r2SCAN+rVV10 gives Tl₃W₂Br₉ in P3̄m1 a unit cell volume (14 atoms) of 417.9 Å³.
rev-vdW-DF2 gives B₄PN₃ in Imm2 a conventional cell volume of 172.3 Å³, a number of formula units Z of 2 and a volume per atom of 10.77 Å³.
DFT (PBEsol) gives CaZrTeO₆ in P312 a unit cell volume of 122.7 Å³, a number of formula units Z of 1 and a volume per atom of 13.64 Å³.
DFT (r2SCAN) gives NaLa₂CsTe₄ in P2/m a cell volume of 325.2 Å³ and a number of formula units Z of 1.
DFT (PBE) predicts that iridium triantimonide (IrSb₃) in Im3̄ has a unit cell volume (32 atoms) of 829.4 Å³.
DFT (PBE) predicts that TiSiC₂ in P4̄m2 has a unit cell volume of 47.35 Å³ and a number of atoms in the cell of 4.
DFT (r2SCAN) predicts that Pb3HfTi2O9 in Cmmm has a cell volume V (Z = 2) of 385.6 Å³ and a volume per atom of 12.85 Å³.
DFT (r2SCAN) predicts that HfNb₂Si₃Ge₃ in C2 has a volume of the unit cell (Z = 2) of 284.2 Å³ and a volume per atom of 15.79 Å³.